Calculated properties

formula  space group  functional  spin moment of Gd [μB]
half-Heusler GdPdBi  -  AM05  6.94
cubic Laves phase GdRh2  -  optB86b-vdW  6.97
GdScO3  Pnma  r²SCAN+rVV10  6.85